1. film of P3̄m1 titanium diselenide (0001) on Fm3̄m yttrium phosphide (100): r2SCAN+rVV10 work of separation 0.58 J/m², shortest distance across 3.08 Å, contact potential 1.46 eV
2. Nb₅Ga₆ (space group Cmmm): PET-MAD-S 1.6 (machine-learned potential) lowest optical phonon at the zone centre (negative if imaginary) 45.98 cm⁻¹
3. ruthenium aluminide (110)/ML hafnium disulfide contact: r2SCAN+rVV10 (remark: the sheet didn't stay whole) unrelaxed work of separation 1.87 J/m², spacing 2.10 Å, work function of the contact 4.82 eV, change of vacuum level on adding the sheet 0.236 eV
4. Zn2SnS4 (space group I-42m): M06-SX computed band gap 3.16 eV
5. Ba₄TiAs₄ (space group P4̄3n): r2SCAN+rVV10 shifted to the HSE06 gap refractive index at long wavelengths 2.92, electronic permittivity 8.54, refractive index at 589 nm 3.65, onset of direct absorption at 1 per μm 1.64 eV, computed onset above band gap 0.02 eV, onset of direct absorption at 10 per μm 1.84 eV
6. FrCeS₂ (space group R3̄m): r2SCAN+rVV10 other spins edge below the valence band top 2.04 eV, other spins edge above the conduction band bottom 0.12 eV
7. VCoRuRh (space group Pmmm): r2SCAN meta-GGA resistivity times mean free path along worst axis 15.9 ×10⁻¹⁶ Ω m²
8. Cu₃Al/a-SiO₂ interface: r2SCAN with HSE06 band edges (remark: a learned potential made the glass; doubtful) hole barrier 5.171 eV